{"compound": "AgAuCa", "space_group": "Imm2, no. 44", "method": "r²SCAN", "E above hull [meV atom⁻¹]": 31, "cohesive energy (E_coh) [eV per atom]": 3.34, "total DOS at the Fermi energy [per eV per atom]": 0.32, "band-structure Sommerfeld coefficient γ_band [mJ/(mol K²)]": 2.25, "D_calc [g/cm3]": 8.45, "ΔEf with SOC [eV per atom]": -0.549}
{"compound": "MnNi4Sc", "space_group": "F-43m, no. 216", "method": "r²SCAN", "E above hull [meV atom⁻¹]": 0.0, "cohesive energy (E_coh) [eV per atom]": 4.69, "total DOS at the Fermi energy [per eV per atom]": 0.84, "band-structure Sommerfeld coefficient γ_band [mJ/(mol K²)]": 11.82, "D_calc [g/cm3]": 7.30}
{"compound": "Mg6PtZn5", "space_group": "P2/m", "method": "r²SCAN", "E above hull [meV atom⁻¹]": 71, "cohesive energy (E_coh) [eV per atom]": 2.18, "total DOS at the Fermi energy [per eV per atom]": 0.27, "band-structure Sommerfeld coefficient γ_band [mJ/(mol K²)]": 7.7, "D_calc [g/cm3]": 5.47, "ΔEf with SOC [eV per atom]": -0.231}
{"compound": "AlNi7Si2", "space_group": "I4/mmm, no. 139", "method": "r²SCAN", "E above hull [meV atom⁻¹]": 85, "cohesive energy (E_coh) [eV per atom]": 4.96, "total DOS at the Fermi energy [per eV per atom]": 0.36, "band-structure Sommerfeld coefficient γ_band [mJ/(mol K²)]": 8.5, "D_calc [g/cm3]": 7.04}
{"compound": "HfTiN2", "space_group": "I41/amd", "system": "(001) surface, 4.4 Å film", "method": "PBEsol+DMFT", "Sommerfeld coefficient γ [mJ/(mol K²)]": 5.268}
{"compound": "Ti4Nb4Ru", "space_group": "Fmmm", "method": "r²SCAN", "E above hull [meV atom⁻¹]": 51, "cohesive energy (E_coh) [eV per atom]": 5.78, "total DOS at the Fermi energy [per eV per atom]": 1.22, "band-structure Sommerfeld coefficient γ_band [mJ/(mol K²)]": 25.92, "D_calc [g/cm3]": 7.25}
{"compound": "AgAu3Ga4Y2", "space_group": "P-4m2, no. 115", "method": "r²SCAN", "E above hull [meV atom⁻¹]": 19, "cohesive energy (E_coh) [eV per atom]": 3.89, "total DOS at the Fermi energy [per eV per atom]": 0.43, "band-structure Sommerfeld coefficient γ_band [mJ/(mol K²)]": 10.2, "D_calc [g/cm3]": 9.82, "ΔEf with SOC [eV per atom]": -0.636}
{"compound": "amorphous FeWTa (atomic ratio Fe:W:Ta = 79:13:8)", "method": "r²SCAN", "remark": "a learned potential made the glass", "vibrational entropy S_vib at 300 K [k_B per atom]": 3.74, "vibrational zero-point energy [meV atom⁻¹]": 34.8}
{"compound": "AgO4PdRh", "space_group": "Imma, no. 74", "method": "r²SCAN", "heat capacity at constant volume (50 K) [J/(mol K)]": 23.8, "heat capacity at constant volume (100 K) [J/(mol K)]": 52.5, "heat capacity at constant volume (200 K) [J/(mol K)]": 103.6, "heat capacity at constant volume (298 K) [J/(mol K)]": 133.0, "heat capacity at constant volume (600 K) [J/(mol K)]": 162.4, "heat capacity at constant volume (1000 K) [J/(mol K)]": 170.1}
{"compound": "BrSc", "space_group": "R-3m, no. 166", "method": "PBEsol, harmonic", "PBEsol first phonon gap edge ratio (upper/lower, 1 if gapless)": 1.16, "PBEsol zero-point energy [meV atom⁻¹]": 27.4, "PBEsol vibrational entropy S_vib at 298 K [J/(mol K)]": 73.0}
{"compound": "Ti5P2", "space_group": "C2/c", "method": "r²SCAN", "E above hull [meV atom⁻¹]": 94, "cohesive energy (E_coh) [eV per atom]": 5.25, "total DOS at the Fermi energy [per eV per atom]": 0.75, "band-structure Sommerfeld coefficient γ_band [mJ/(mol K²)]": 12.39, "D_calc [g/cm3]": 4.66}
{"compound": "Nb2O6Sc", "space_group": "P21, no. 4", "system": "-1% strain applied along the [100] axis", "method": "PBEsol+DMFT", "Sommerfeld coefficient γ [mJ/(mol K²)]": 11.538}